monoclinic SrRuAl11 (space group C2/m); r2SCAN; energy above the convex hull: 44 meV/atom; crystal binding energy relative to isolated atoms: 3.90 eV/atom; total density of states (TDOS) at EF: 0.38 per eV per atom; band-structure Sommerfeld coefficient γ_band: 11.7 mJ/(mol K²); crystallographic density Dx: 3.60 g cm⁻³
orthorhombic Co2Rh3Ir3 (space group Immm); r2SCAN; energy above the convex hull: 50 meV/atom; crystal binding energy relative to isolated atoms: 5.87 eV/atom; total density of states (TDOS) at EF: 0.96 per eV per atom; band-structure Sommerfeld coefficient γ_band: 18.08 mJ/(mol K²); crystallographic density Dx: 15.7 g cm⁻³; energy of formation including the spin-orbit interaction: 0.015 eV/atom
ScZr5Ru6 (space group Cmmm); r2SCAN; energy above the convex hull: 0.0 meV/atom; crystal binding energy relative to isolated atoms: 6.59 eV/atom; total density of states (TDOS) at EF: 0.23 per eV per atom; band-structure Sommerfeld coefficient γ_band: 6.6 mJ/(mol K²); crystallographic density Dx: 8.93 g cm⁻³
orthorhombic Pd8GaTe2 (space group Immm); r2SCAN; energy above the convex hull: 49 meV/atom; crystal binding energy relative to isolated atoms: 3.98 eV/atom; total density of states (TDOS) at EF: 0.51 per eV per atom; band-structure Sommerfeld coefficient γ_band: 13.3 mJ/(mol K²); crystallographic density Dx: 10.54 g cm⁻³; energy of formation including the spin-orbit interaction: -0.321 eV/atom
orthorhombic Ce2Zn3Ge6 (space group Cmcm); r2SCAN; energy above the convex hull: 0.0 meV/atom; crystal binding energy relative to isolated atoms: 3.69 eV/atom; total density of states (TDOS) at EF: 0.31 per eV per atom; band-structure Sommerfeld coefficient γ_band: 7.9 mJ/(mol K²); crystallographic density Dx: 6.91 g cm⁻³
orthorhombic Ag7Au2In2Sn (space group Imm2); r2SCAN; energy above the convex hull: 43 meV/atom; crystal binding energy relative to isolated atoms: 2.97 eV/atom; total density of states (TDOS) at EF: 0.25 per eV per atom; band-structure Sommerfeld coefficient γ_band: 7.0 mJ/(mol K²); crystallographic density Dx: 11.01 g cm⁻³; energy of formation including the spin-orbit interaction: -0.056 eV/atom
hexagonal MgAg2In (space group P63/mmc); r2SCAN; energy above the convex hull: 27 meV/atom; crystal binding energy relative to isolated atoms: 2.59 eV/atom; total density of states (TDOS) at EF: 0.27 per eV per atom; band-structure Sommerfeld coefficient γ_band: 2.52 mJ/(mol K²); crystallographic density Dx: 7.33 g cm⁻³
triclinic Ag3ZnIn (space group P-1); r2SCAN; energy above the convex hull: 36 meV/atom; crystal binding energy relative to isolated atoms: 2.51 eV/atom; total density of states (TDOS) at EF: 0.23 per eV per atom; band-structure Sommerfeld coefficient γ_band: 2.65 mJ/(mol K²); crystallographic density Dx: 9.45 g cm⁻³
monoclinic TaPd2Cu2 (space group C2/m); r2SCAN; energy above the convex hull: 24 meV/atom; crystal binding energy relative to isolated atoms: 5.04 eV/atom; total density of states (TDOS) at EF: 0.28 per eV per atom; band-structure Sommerfeld coefficient γ_band: 3.30 mJ/(mol K²); crystallographic density Dx: 12.35 g cm⁻³; energy of formation including the spin-orbit interaction: -0.250 eV/atom
orthorhombic Ca3Al8 (space group Immm); r2SCAN; energy above the convex hull: 45 meV/atom; crystal binding energy relative to isolated atoms: 3.43 eV/atom; total density of states (TDOS) at EF: 0.35 per eV per atom; band-structure Sommerfeld coefficient γ_band: 9.1 mJ/(mol K²); crystallographic density Dx: 2.25 g cm⁻³
cubic YScAuZn (space group F-43m); r2SCAN; energy above the convex hull: 65 meV/atom; crystal binding energy relative to isolated atoms: 3.88 eV/atom; total density of states (TDOS) at EF: 0.63 per eV per atom; band-structure Sommerfeld coefficient γ_band: 5.92 mJ/(mol K²); crystallographic density Dx: 7.85 g cm⁻³; energy of formation including the spin-orbit interaction: -0.636 eV/atom
tetragonal Pd15Sn4Te (space group P4/mmm); r2SCAN; energy above the convex hull: 23 meV/atom; crystal binding energy relative to isolated atoms: 4.27 eV/atom; total density of states (TDOS) at EF: 0.25 per eV per atom; band-structure Sommerfeld coefficient γ_band: 12.0 mJ/(mol K²); crystallographic density Dx: 11.29 g cm⁻³; energy of formation including the spin-orbit interaction: -0.426 eV/atom
MgAg4Sn (space group C2/m); r2SCAN; energy above the convex hull: 29 meV/atom; crystal binding energy relative to isolated atoms: 2.80 eV/atom; total density of states (TDOS) at EF: 0.25 per eV per atom; band-structure Sommerfeld coefficient γ_band: 3.48 mJ/(mol K²); crystallographic density Dx: 8.58 g cm⁻³; energy of formation including the spin-orbit interaction: -0.058 eV/atom
tetragonal MoRh6In (space group P4/mmm); r2SCAN; energy above the convex hull: 0.0 meV/atom; crystal binding energy relative to isolated atoms: 5.35 eV/atom; total density of states (TDOS) at EF: 0.67 per eV per atom; band-structure Sommerfeld coefficient γ_band: 12.64 mJ/(mol K²); crystallographic density Dx: 11.81 g cm⁻³
trigonal Hf3NbAl2C2 (space group P3m1); r2SCAN; energy above the convex hull: 57 meV/atom; crystal binding energy relative to isolated atoms: 6.72 eV/atom; total density of states (TDOS) at EF: 0.30 per eV per atom; band-structure Sommerfeld coefficient γ_band: 5.68 mJ/(mol K²); crystallographic density Dx: 9.18 g cm⁻³; energy of formation including the spin-orbit interaction: -0.728 eV/atom
tetragonal Ta4N5 (space group I4/m); r2SCAN; energy above the convex hull: 52 meV/atom; crystal binding energy relative to isolated atoms: 7.47 eV/atom; total density of states (TDOS) at EF: 0.16 per eV per atom; band-structure Sommerfeld coefficient γ_band: 3.42 mJ/(mol K²); crystallographic density Dx: 13.12 g cm⁻³; energy of formation including the spin-orbit interaction: -1.260 eV/atom
tetragonal MgHfZr (space group I4mm); r2SCAN; energy above the convex hull: 28 meV/atom; crystal binding energy relative to isolated atoms: 4.58 eV/atom; total density of states (TDOS) at EF: 0.55 per eV per atom; band-structure Sommerfeld coefficient γ_band: 3.90 mJ/(mol K²); crystallographic density Dx: 7.07 g cm⁻³; energy of formation including the spin-orbit interaction: 0.009 eV/atom
tetragonal Sn5SbTe4 (space group I4/m); r2SCAN+rVV10; energy above the convex hull: 16 meV/atom; crystal binding energy relative to isolated atoms: 3.23 eV/atom; total density of states (TDOS) at EF: 0.36 per eV per atom; band-structure Sommerfeld coefficient γ_band: 8.4 mJ/(mol K²); crystallographic density Dx: 6.60 g cm⁻³; energy of formation including the spin-orbit interaction: -0.204 eV/atom
Lu2RhIr (space group Fm-3m); r2SCAN; energy above the convex hull: 0.0 meV/atom; crystal binding energy relative to isolated atoms: 6.34 eV/atom; total density of states (TDOS) at EF: 0.30 per eV per atom; band-structure Sommerfeld coefficient γ_band: 2.80 mJ/(mol K²); crystallographic density Dx: 14.46 g cm⁻³; energy of formation including the spin-orbit interaction: -1.036 eV/atom
tetragonal Ti2PtCu (space group P4/mmm); r2SCAN; energy above the convex hull: 61 meV/atom; crystal binding energy relative to isolated atoms: 5.29 eV/atom; total density of states (TDOS) at EF: 0.84 per eV per atom; band-structure Sommerfeld coefficient γ_band: 7.92 mJ/(mol K²); crystallographic density Dx: 9.94 g cm⁻³; energy of formation including the spin-orbit interaction: -0.551 eV/atom
orthorhombic Sn3SbAs4 (space group Cmmm); r2SCAN; energy above the convex hull: 51 meV/atom; crystal binding energy relative to isolated atoms: 2.98 eV/atom; total density of states (TDOS) at EF: 0.37 per eV per atom; band-structure Sommerfeld coefficient γ_band: 7.04 mJ/(mol K²); crystallographic density Dx: 6.73 g cm⁻³; energy of formation including the spin-orbit interaction: -0.003 eV/atom
orthorhombic Co2Ni3Pt3 (space group Pmmm); r2SCAN; energy above the convex hull: 16 meV/atom; crystal binding energy relative to isolated atoms: 5.17 eV/atom; total density of states (TDOS) at EF: 0.83 per eV per atom; band-structure Sommerfeld coefficient γ_band: 15.68 mJ/(mol K²); crystallographic density Dx: 14.39 g cm⁻³; energy of formation including the spin-orbit interaction: -0.103 eV/atom
tetragonal Sr4InO5 (space group I4); r2SCAN; energy above the convex hull: 125 meV/atom; crystal binding energy relative to isolated atoms: 4.96 eV/atom; total density of states (TDOS) at EF: 0.14 per eV per atom; band-structure Sommerfeld coefficient γ_band: 3.2 mJ/(mol K²); crystallographic density Dx: 5.39 g cm⁻³
κ-Zr9Mo4Ni; r2SCAN; energy above the convex hull: 0.0 meV/atom; crystal binding energy relative to isolated atoms: 5.73 eV/atom; total density of states (TDOS) at EF: 0.91 per eV per atom; band-structure Sommerfeld coefficient γ_band: 30.0 mJ/(mol K²); crystallographic density Dx: 7.42 g cm⁻³
tetragonal Zr4IrCu (space group P4/mmm); r2SCAN; energy above the convex hull: 68 meV/atom; crystal binding energy relative to isolated atoms: 6.01 eV/atom; total density of states (TDOS) at EF: 0.62 per eV per atom; band-structure Sommerfeld coefficient γ_band: 8.76 mJ/(mol K²); crystallographic density Dx: 8.82 g cm⁻³; energy of formation including the spin-orbit interaction: -0.375 eV/atom
tetragonal MgHf3 (space group I4/mmm); r2SCAN; energy above the convex hull: 102 meV/atom; crystal binding energy relative to isolated atoms: 5.10 eV/atom; total density of states (TDOS) at EF: 0.57 per eV per atom; band-structure Sommerfeld coefficient γ_band: 5.36 mJ/(mol K²); crystallographic density Dx: 10.74 g cm⁻³; energy of formation including the spin-orbit interaction: 0.099 eV/atom
orthorhombic Y8Mg (space group Fmmm); r2SCAN; energy above the convex hull: 75 meV/atom; crystal binding energy relative to isolated atoms: 3.80 eV/atom; total density of states (TDOS) at EF: 0.91 per eV per atom; band-structure Sommerfeld coefficient γ_band: 19.35 mJ/(mol K²); crystallographic density Dx: 4.16 g cm⁻³
orthorhombic TaAl3 (tantalum trialuminide) (space group Pmmn); r2SCAN; energy above the convex hull: 34 meV/atom; crystal binding energy relative to isolated atoms: 5.02 eV/atom; total density of states (TDOS) at EF: 0.05 per eV per atom; band-structure Sommerfeld coefficient γ_band: 0.44 mJ/(mol K²); crystallographic density Dx: 6.94 g cm⁻³; energy of formation including the spin-orbit interaction: -0.330 eV/atom; vs observed: TaAl3 (DO22, I4/mmm): cohesive energy 4.79 eV per atom (derived from heat of formation); TaAl3 (I4/mmm): density 7.02 g/cm³ (298 K), formation enthalpy -95.3 kJ/mol, or -0.247 eV/atom (298 K, Knudsen effusion mass spectrometry)
tetragonal BaTiSe2S (space group P4/mmm); r2SCAN+rVV10; energy above the convex hull: 82 meV/atom; crystal binding energy relative to isolated atoms: 4.89 eV/atom; total density of states (TDOS) at EF: 0.21 per eV per atom; band-structure Sommerfeld coefficient γ_band: 2.50 mJ/(mol K²); crystallographic density Dx: 5.11 g cm⁻³
Sr4Ta3VO12 (space group Im-3m); r2SCAN+U; energy above the convex hull: 35 meV/atom; total density of states (TDOS) at EF: 0.13 per eV per atom; band-structure Sommerfeld coefficient γ_band: 6.0 mJ/(mol K²); crystallographic density Dx: 7.29 g cm⁻³; energy of formation including the spin-orbit interaction: -3.250 eV/atom
orthorhombic La2Ni3Ga (space group Fmmm); r2SCAN; energy above the convex hull: 76 meV/atom; crystal binding energy relative to isolated atoms: 4.48 eV/atom; total density of states (TDOS) at EF: 0.80 per eV per atom; band-structure Sommerfeld coefficient γ_band: 11.28 mJ/(mol K²); crystallographic density Dx: 7.18 g cm⁻³
TiMo2Si6 (space group C222); r2SCAN; energy above the convex hull: 26 meV/atom; crystal binding energy relative to isolated atoms: 5.35 eV/atom; total density of states (TDOS) at EF: 0.33 per eV per atom; band-structure Sommerfeld coefficient γ_band: 7.11 mJ/(mol K²); crystallographic density Dx: 5.58 g cm⁻³